[DFT-r2SCAN] Mg3O4Sc in Cmmm: conventional cell volume = 158.7 Å³, number of atoms in the cell = 16
[r2SCAN+SOC] Ti2AgCuAl2 in P-6m2: conventional cell volume = 93.27 Å³, number of formula units Z = 1
[DFT-r2SCAN] EuCu2Ga3 in P6/mmm: conventional cell volume = 101.4 Å³, number of atoms in the cell = 6
[r2SCAN+U] AgBa2F12Ni3 in C2/m: conventional cell volume (36 atoms) = 509.8 Å³